AlSbSe3 (space group Cmc2_1); r²SCAN+rVV10; vacuum level difference between the two sides of the monolayer 0.12 eV; monolayer thickness between outermost atomic centers 3.18 Å; bulk layer spacing d 5.48 Å; distance of closest approach between atoms of different layers 3.24 Å